{"compound": "Ag3Sn", "space_group": "Pm-3m, #221", "method": "DFT (PBE)", "unit cell volume (Z = 1) [Å³]": 77.61}
{"compound": "Si", "space_group": "Ia-3", "method": "DFT-LDA", "unit cell volume (16 atoms) [Å³]": 286.9, "volume per atom [Å³]": 17.93}
{"compound": "Cs3CoF5", "space_group": "I4/mcm, #140", "method": "HSE06 hybrid DFT", "unit cell volume [Å³]": 838.1, "number of atoms in the cell": 36}
{"compound": "Ni6Si7Ge", "space_group": "Pm", "method": "DFT (PBEsol)", "unit cell volume [Å³]": 180.7, "number of formula units Z": 1, "volume per atom [Å³]": 12.91}
{"compound": "SrTiInSi2", "space_group": "P21/m, #11", "method": "r2SCAN meta-GGA", "unit cell volume (Z = 16) [Å³]": 1717}
{"compound": "Hg2ZnCd3SSe5", "space_group": "P3m1, #156", "method": "DFT (PBE)", "unit cell volume [Å³]": 341.2, "number of atoms in the cell": 12}
{"compound": "Fe2O3", "space_group": "R-3c, #167", "method": "DFT (PBEsol)", "unit cell volume (hexagonal axes, 30 atoms) [Å³]": 257.0}
{"compound": "GeSb4Te4", "space_group": "P-3m1", "method": "r²SCAN+D4", "unit cell volume [Å³]": 279.7, "number of formula units Z": 1, "volume per atom [Å³]": 31.08}
{"compound": "MgCr2O4", "space_group": "Fd-3m", "method": "DFT (PBEsol)", "unit cell volume (56 atoms) [Å³]": 570.1}
{"compound": "rock salt LiH", "method": "DFT (PBEsol)", "unit cell volume (Z = 4) [Å³]": 64.16}
{"compound": "CuIn4", "space_group": "Ccce, #68", "method": "PET-OMAD-S (machine-learned potential)", "unit cell volume [Å³]": 450.6, "number of formula units Z": 4}
{"compound": "Y2AgCuO4", "space_group": "I4/mmm", "method": "r2SCAN meta-GGA", "unit cell volume (Z = 2) [Å³]": 225.4}
{"compound": "Zn5HgTe6", "space_group": "P31m, #157", "method": "Stillinger-Weber (force field)", "unit cell volume (12 atoms) [Å³]": 350.4}
{"compound": "Ca2ScIO6", "space_group": "R3, #146", "method": "LC-ωPBE", "unit cell volume (hexagonal axes, 30 atoms) [Å³]": 395.5}
{"compound": "BaAsSi", "space_group": "P-6m2, #187", "method": "DFT (PBEsol)", "unit cell volume (3 atoms) [Å³]": 79.61}
{"compound": "Sn2BiSbSe5", "space_group": "Cm", "method": "MS-B86bl", "unit cell volume (18 atoms) [Å³]": 529.3}
{"compound": "Ni5Sb2", "space_group": "C2/m, #12", "method": "DFT (PBE)", "unit cell volume (Z = 4) [Å³]": 384.7}
{"compound": "Sb2S2Se", "space_group": "R-3m, #166", "method": "r²SCAN+D3(BJ)", "unit cell volume (hexagonal axes, 15 atoms) [Å³]": 378.0}
{"compound": "Eu2Pd6P3", "space_group": "P-62m, #189", "method": "r²SCAN+rVV10", "unit cell volume [Å³]": 191.7, "number of atoms in the cell": 11, "volume per atom [Å³]": 17.43}
{"compound": "Nb2IrBe2", "space_group": "Immm", "method": "DFT (PBEsol)", "unit cell volume (Z = 2) [Å³]": 129.9}
{"compound": "FePbGe", "space_group": "Pbcm, #57", "method": "r2SCAN meta-GGA", "unit cell volume (12 atoms) [Å³]": 227.4}
{"compound": "TlPd2Se3", "space_group": "P-3m1, #164", "method": "optB86b-vdW", "unit cell volume (Z = 2) [Å³]": 272.0}
{"compound": "Cd2STe", "space_group": "P3m1, #156", "method": "Stillinger-Weber (force field)", "unit cell volume [Å³]": 116.5, "number of formula units Z": 1}
{"compound": "rock-salt CoO", "space_group": "Fm-3m", "method": "SOGGA", "remark": "not the ground state", "unit cell volume [Å³]": 71.45, "number of atoms in the cell": 8, "volume per atom [Å³]": 8.931}
{"compound": "AlCo2Ni", "space_group": "P4/mmm, #123", "method": "r²SCAN+rVV10", "unit cell volume [Å³]": 44.63, "number of formula units Z": 1}
{"compound": "W3Ru", "space_group": "Immm", "method": "HSE06 hybrid DFT", "unit cell volume [Å³]": 122.4, "number of atoms in the cell": 8}
{"compound": "SrPo3", "space_group": "C2/m, #12", "method": "r2SCAN meta-GGA", "unit cell volume [Å³]": 339.0, "number of atoms in the cell": 8}
{"compound": "Cu2RhTiO6", "space_group": "Cccm, #66", "method": "r2SCAN meta-GGA", "unit cell volume [Å³]": 416.0, "number of atoms in the cell": 40}
{"compound": "Ba8Sr7Bi8In8VO48", "space_group": "P1, #1", "method": "DFT (PBEsol)", "unit cell volume [Å³]": 1188, "number of formula units Z": 1}
{"compound": "PtCo3", "space_group": "Fmmm, #69", "method": "EAM (force field)", "unit cell volume (16 atoms) [Å³]": 189.9}
{"compound": "GaHf2O4", "space_group": "P21/m, #11", "method": "r2SCAN meta-GGA", "unit cell volume [Å³]": 896.7, "number of atoms in the cell": 70}
{"compound": "PbSi", "space_group": "P63mc, #186", "method": "DFT (PBE)", "unit cell volume [Å³]": 123.6, "number of atoms in the cell": 4}